Computed values

formula; symmetry; method; result
TiSi3C4; R3m, #160; SCAN+rVV10; mean electron mass 0.87 m_e
Pd5AgSe; P4/mmm, #123; r2SCAN; "elastic constant (C11) 187 GPa; elastic constant (C12) 135 GPa; elastic constant (C13) 122 GPa; elastic constant (C33) 191 GPa; elastic constant (C44) 48.9 GPa; elastic constant (C66) 62.0 GPa"
Ba2Sn2Bi2As; C2/m; r2SCAN+rVV10; calculated band gap with spin-orbit coupling 0.00 eV
K4CeDy3S8; R-3m, #166; r2SCAN+rVV10; "energy above hull 6 meV/atom; density 4.15 g/cm³; net moment without the 4f moments of Dy 1 μB per formula unit"